Computed values

According to r2SCAN+rVV10 with HSE06 band edges, a Dy_Sr center in orthorhombic antiperovskite Sr3SiO (site 4c at 0.01 0.25 0.06) (remark: 4f levels left out) has a transition level ε(+1/0) measured from the VBM of 0.70 eV and a transition level ε(+1/0) measured down from the CBM of 0.01 eV.